GaB4As2P2Sb [P1] / r2SCAN meta-GGA / cell volume V (10 atoms) 151.6 Å³
FeZnO2 [P-6m2] / vdW-DF-cx (remark: not the ground state) / cell volume V (Z = 1) 45.62 Å³
La6Sn3N2 [I4/mmm] / r2SCAN meta-GGA / unit cell volume 658.6 Å³ / number of formula units Z 2
TiWSi4 [F222] / DFT (PBEsol) / unit cell volume 324.9 Å³ / number of formula units Z 4
Ag2Nb(S2)(P2S6) [Pnma] / MS2 / unit cell volume (104 atoms) 2245 Å³
HfTi5W2Zn4 [I4/mmm] / HSE06 hybrid DFT / volume of the conventional unit cell 388.8 Å³ / number of formula units Z 2
Mn2FeAl5 [Amm2] / DFT (PBEsol) / unit cell volume (32 atoms) 423.1 Å³
N4S5 [P21] / r2SCAN+D3(BJ) / unit cell volume (18 atoms) 351.3 Å³
Mg3Y3PtCu2 [P-62m] / MS-B86bl / cell volume V 195.6 Å³ / number of formula units Z 1 / volume per atom 21.73 Å³
wurtzite magnesium telluride [P63mc] / r2SCAN+rVV10 / conventional cell volume (4 atoms) 133.7 Å³ / volume per atom 33.42 Å³
HfTiO4 [Pmn21] / SevenNet-0 (machine-learned potential) / conventional cell volume 228.9 Å³ / number of atoms in the cell 12
MgFeO3 [R-3] / r2SCAN+U / volume of the unit cell (hexagonal axes, Z = 6) 299.4 Å³
TaMoTe4 [P2/m] / r2SCAN+rVV10 / volume of the conventional unit cell (Z = 1) 160.2 Å³
ScVB4 [P6/mmm] / r2SCAN meta-GGA / volume of the unit cell 52.62 Å³ / number of atoms in the cell 6 / volume per atom 8.770 Å³
LiTiRhSn [F-43m] / r2SCAN meta-GGA / volume of the conventional unit cell (16 atoms) 245.3 Å³
Th3Ti2SiO12 [C2/c] / r2SCAN meta-GGA / volume of the conventional unit cell 920.2 Å³ / number of atoms in the cell 72
CsCuS6 [P-1] / LAK / unit cell volume 847.7 Å³ / number of formula units Z 4
La2CuInS5 [Pnma] / HSE06 hybrid DFT / volume of the conventional unit cell (Z = 4) 774.0 Å³
SiO2 [P3121] / PW91 / unit-cell volume (Z = 3) 121.0 Å³ / volume per atom 13.44 Å³
brannerite-type CdV2O6 [C2/m] / r2SCAN meta-GGA / cell volume V (Z = 2) 214.6 Å³
TaSi2 [Fddd] / DFT (PBEsol) / cell volume 344.8 Å³ / number of atoms in the cell 24
NaSr6Ni8Ir2Zn3Si2 [P-3m1] / r2SCAN+rVV10 / cell volume V (Z = 1) 480.0 Å³
γ-InSe [R3m] / r2SCAN+D4 / unit-cell volume (hexagonal axes) 358.0 Å³ / number of atoms in the cell 12
Eu5As2Te [I4/mcm] / DFT (PBE) / unit-cell volume (Z = 4) 957.8 Å³
Cs3Zn2PaO6 [P-3m1] / r2SCAN meta-GGA / conventional cell volume (12 atoms) 259.7 Å³ / volume per atom 21.64 Å³
Mg2Sc2Ag3 [R-3m] / DFT (PBEsol) / conventional cell volume (hexagonal axes, Z = 3) 421.2 Å³
Fe6RhPd5 [Immm] / r2SCAN meta-GGA / volume of the unit cell 327.6 Å³ / number of formula units Z 2 / volume per atom 13.65 Å³
KTaN2 [R3] / r2SCAN meta-GGA / unit-cell volume (hexagonal axes) 758.2 Å³ / number of formula units Z 9
AlB6As7 [R3] / HSE06 hybrid DFT / conventional cell volume (hexagonal axes, 42 atoms) 619.2 Å³
CdZn2Se3 [P3m1] / DFT (PBE) / unit cell volume (12 atoms) 306.6 Å³
V3Co5 [Cmmm] / r2SCAN meta-GGA / volume of the conventional unit cell 183.4 Å³ / number of formula units Z 2
Sr3In2 [C2/c] / r2SCAN meta-GGA / volume of the conventional unit cell 740.4 Å³ / number of formula units Z 4